Zn$_2$CuAl$_3$ (space group P$\bar{3}$m1, trigonal) was studied in r²SCAN, where its volume of the unit cell equals 87.66 Å³ and its number of atoms in the cell equals 6.
ZrAl$_2$ (zirconium dialuminide) (space group P6/mmm, hexagonal) was studied in SevenNet-0 (machine-learned potential), where its volume of the unit cell equals 54.68 Å³ and its number of formula units Z equals 1.
Heusler LiNi$_2$Sn was studied in r²SCAN, where its volume of the unit cell equals 209.9 Å³ and its number of atoms in the cell equals 16.
Within GGA-PBE, Sc5NiN6 (space group P-3m1) is found to have a volume of the unit cell of 131.2 Å³ and a number of atoms in the cell of 12.
WNi$_7$ (space group I4/mmm, tetragonal) was studied in GGA-PBEsol, where its volume of the unit cell equals 175.2 Å³ and its number of atoms in the cell equals 16.
Within r²SCAN, PdAl$_4$Ge (space group I4$_1$/amd, tetragonal) is found to have a volume of the unit cell (24 atoms) of 427.7 Å³.
Within r²SCAN, Ti9C4O2 (space group P-3c1) is found to have a volume of the unit cell of 349.2 Å³, a number of formula units Z of 2 and a volume per atom of 11.64 Å³.
Eu2Ni7In16 (space group Cmmm) was studied in PBE+U, where its volume of the unit cell equals 1053 Å³ and its number of atoms in the cell equals 50.
Ti$_2$Se$_3$Te (space group P$\bar{6}$m2, hexagonal) was studied in rev-vdW-DF2, where its volume of the unit cell equals 276.5 Å³ and its number of formula units Z equals 2.
Within r²SCAN, Ba$_2$SF$_2$ (space group P$\bar{3}$m1, trigonal) is found to have a volume of the unit cell (5 atoms) of 125.1 Å³ and a volume per atom of 25.01 Å³.
MgHg$_3$S$_2$Te$_2$ (space group Amm2, orthorhombic) was studied in SCAN+rVV10, where its volume of the unit cell (16 atoms) equals 464.1 Å³.
Ge$_2$Hg$_2$S$_3$Te (space group Cm, monoclinic) was studied in GGA-PBEsol, where its volume of the unit cell equals 358.8 Å³, its number of formula units Z equals 2 and its volume per atom equals 22.42 Å³.
Within r²SCAN, Mo$_6$AlSi (space group Pm$\bar{3}$, cubic) is found to have a volume of the unit cell (8 atoms) of 118.7 Å³.
Co4AmO8 (space group C2/m) was studied in r2SCAN+U, where its volume of the unit cell (26 atoms) equals 288.6 Å³.
Within GGA-PBEsol, Sr$_2$NI (strontium nitride iodide) (space group R$\bar{3}$m, rhombohedral) is found to have a volume of the unit cell (hexagonal axes) of 312.6 Å³, a number of formula units Z of 3 and a volume per atom of 26.05 Å³.
Ba$_4$Bi$_2$S (space group I4/mmm, tetragonal) was studied in GGA-PBEsol, where its volume of the unit cell (Z = 2) equals 603.1 Å³.
Within r²SCAN, ZrCo6Zn6 (space group Immm) is found to have a volume of the unit cell (26 atoms) of 341.1 Å³ and a volume per atom of 13.12 Å³.
Within SevenNet-0 (machine-learned potential), Ni2InSb (space group Pmn21) is found to have a volume of the unit cell of 132.5 Å³ and a number of formula units Z of 2.
Within GGA-PBE, ScZn$_2$Ge (space group P4/mmm, tetragonal) is found to have a volume of the unit cell of 67.18 Å³ and a number of formula units Z of 1.
Pb$_2$Se$_3$ (space group C2/c, monoclinic) was studied in GGA-PBEsol, where its volume of the unit cell equals 538.2 Å³, its number of formula units Z equals 4 and its volume per atom equals 26.91 Å³.
CdZrF$_6$ (cadmium hexafluorozirconate) (space group R$\bar{3}$m, rhombohedral) was studied in SevenNet-l3i5 (machine-learned potential), where its volume of the unit cell (hexagonal axes) equals 242.2 Å³, its number of atoms in the cell equals 24 and its volume per atom equals 10.09 Å³.
Within GGA-PBEsol, Co$_3$Pt$_2$Al (space group P4/mmm, tetragonal) is found to have a volume of the unit cell of 73.99 Å³ and a number of formula units Z of 1.
Within GGA-PBEsol, HfTi$_2$Li$_3$ (space group P4/mmm, tetragonal) is found to have a volume of the unit cell (6 atoms) of 97.31 Å³.
Within r²SCAN, Ca$_3$AsBrCl$_2$ (space group P4/mmm, tetragonal) is found to have a volume of the unit cell (Z = 1) of 196.3 Å³.
Ba2SrV2O7 (space group I4/mmm) was studied in PBE+U, where its volume of the unit cell equals 337.7 Å³ and its number of atoms in the cell equals 24.
Mg$_2$BeTe$_3$ (space group Cc, monoclinic) was studied in HSEsol+SOC, where its volume of the unit cell equals 693.1 Å³, its number of atoms in the cell equals 24 and its volume per atom equals 28.88 Å³.
seifertite (silicon(IV) oxide) was studied in r2SCAN+D3(BJ)-ATM, where its volume of the unit cell (12 atoms) equals 91.37 Å³ and its volume per atom equals 7.614 Å³.
CaNiN$_2$ (space group Amm2, orthorhombic) was studied in r²SCAN, where its volume of the unit cell equals 93.68 Å³, its number of atoms in the cell equals 8 and its volume per atom equals 11.71 Å³.
Within PET-OMat-S (machine-learned potential), MoSiC$_2$ (space group P6$_3$mc, hexagonal) is found to have a volume of the unit cell of 92.92 Å³ and a number of atoms in the cell of 8.
Within LDA, A15 V3Si (space group Pm-3n) is found to have a volume of the unit cell (8 atoms) of 98.19 Å³.
CaNiF$_6$ (space group R$\bar{3}$, rhombohedral) was studied in LDA, where its volume of the unit cell (hexagonal axes) equals 278.4 Å³, its number of atoms in the cell equals 24 and its volume per atom equals 11.60 Å³.
Within CHGNet 0.3.0+D3(BJ) (machine-learned potential), C$_2$H$_6$Zn (space group P2$_1$/c, monoclinic) is found to have a volume of the unit cell of 319.6 Å³ and a number of formula units Z of 4.